When a vacant vanadium site in triclinic Bi4V2O11 (bismuth vanadium oxide) (P-1, #2) is calculated with r2SCAN with HSE06 band edges, the unpaired electron count at charge +1 is 0.00, the unpaired electron count at charge 0 is 1, the unpaired electron count at charge -1 is 2, the unpaired electron count at charge -2 is 1, the unpaired electron count at charge -3 is 0.00 and the unpaired electron count at charge -5 is 0.00. When orthorhombic intermetallic MgPt5 (Cmmm, #65) is calculated with DFT (r2SCAN), the bare intraband plasma frequency ħω_p is 4.79 eV, the localised surface plasmon Q factor (−ε1/ε2) for 633 nm light is 0.56, the opaque-surface solar absorptance α_sol is 29 %, the daylight transmission at 10 nm thickness is 16 % and the ⟨ε2^inter⟩ (800–2500 nm) is 66. We ran r2SCAN+rVV10 on Tl5CmS4 (C2/m) and found that its net magnetic moment is 0.00 μB per formula unit. We ran HSEsol on triclinic Mg3Be8SnTe12 (magnesium beryllium tin telluride) (P1, #1) and found that its calculated energy gap including spin-orbit interaction is 0.99 eV, its mass per unit volume is 4.87 g/cm3 and its E_hull (compound itself excluded from the hull) is 91 meV atom⁻¹. When orthorhombic K2HAt (Pnma, #62) is calculated with r2SCAN+rVV10, the number of electrons in occupied 3p states per K atom is 6.0, the occupied K 3p band centre relative to the VBM is -13.23 eV, the number of electrons in occupied 1s states per H atom is 1.6, the occupied H 1s band centre relative to the VBM is -0.19 eV, the number of electrons in occupied 6p states per At atom is 5.7 and the occupied At 6p band centre relative to the VBM is -1.55 eV. When orthorhombic SrCuAs2 (strontium copper arsenide) (Cmcm, #63) is calculated with DFT (r2SCAN), the shear modulus μ is 29.8 GPa, the Young's modulus E is 78.1 GPa, the transverse contraction ratio is 0.31, the mass per unit volume is 5.90 g/cm3, the bulk modulus B is 69.3 GPa and the universal anisotropy index A^U is 0.94. In experiments on unstrained ZnSe (F-43m), the band gap is 2.82 eV. We ran HSE12s on zinc selenide (uniaxial strain ∥ [110]: +1%) and found that its calculated band gap is 2.58 eV. We ran DFT (r2SCAN) on Suzuki-type Li6MgBr8 and found that its Frohlich constant for electrons is 2.54, its stabilisation energy of the electron polaron is 104 meV, its electron polaron mass is 0.58 m_e, its Fröhlich electron-phonon coupling parameter for holes is 6.81 and its average longitudinal optical (LO) phonon energy is 39 meV. We ran r2SCAN+U on orthorhombic La4310 (Cmce, #64) and found that its plasma energy ħω_p is 2.07 eV, its root mean square (RMS) electron velocity on the Fermi surface is 4.08 ×10⁵ m/s, its interconnect figure of merit ρλ is 59.1 ×10⁻¹⁶ Ω m², its minimum plasma frequency is 0.18 eV, its largest principal plasma frequency is 2.76 eV and its resistivity–mean free path product along the best axis is 35.3 ×10⁻¹⁶ Ω m². We ran r2SCAN+rVV10 on a cubic C (100)/cubic Ir (100) junction, which rearranged (remark: this method missed its lab check) and found that its film's out-of-plane static permittivity is 5.83. We ran DFT (r2SCAN) on tetragonal SrCo2Sb2 (strontium cobalt antimonide) (I4/mmm, #139) and found that its mean atoms-in-molecules (AIM) charge on Sr is 1.40 e, its mean atoms-in-molecules (AIM) charge on Co is -0.19 e and its mean atoms-in-molecules (AIM) charge on Sb is -0.51 e. When Ba on Sr's site in Sr(NO3)2 (Pa-3) (in equilibrium with the phases into which the crystal would decompose) is calculated with r2SCAN with HSE06 band edges, the ΔEf(q = 0) with the Fermi energy at the VBM is 0.23 eV, the ΔEf(q = -1) with the Fermi energy at the VBM is 6.17 eV and the ΔEf(q = -2) with the Fermi energy at the VBM is 12.52 eV. We ran r2SCAN+U+rVV10 shifted to the HSE06 gap on monoclinic RbMnICl6 (Cm, #8) and found that its refractive index extrapolated to infinite wavelength is 2.36, its electronic part of the relative permittivity (εel) is 5.55, its index of refraction at 589 nm is 2.72, its long-wavelength birefringence is 0.575, its refractive-index anisotropy at 589 nm is 0.306 and its lowest photon energy with direct absorption coefficient α_dir ≥ 1 μm⁻¹ is 1.25 eV. We ran DFT (r2SCAN) on hexagonal intermetallic Mg3Rh2Ag3 (P-62m, #189) and found that its reflectance dip wavelength is 510 nm and its minimum reflectance of the dip is 51 %. When the (101) face of tetragonal Sr3Ti2O6 (strontium titanium oxide) (I4/mmm, #139) (11.5 Å thick film) is calculated with AM05, the electron work function is 0.95 eV. We ran DFT-PBEsol on trigonal LuCuCdAs2 (lutetium copper cadmium arsenide) (P3m1, #156) (remark: without LO-TO splitting) and found that its highest optical phonon frequency at Γ is 229 cm^-1.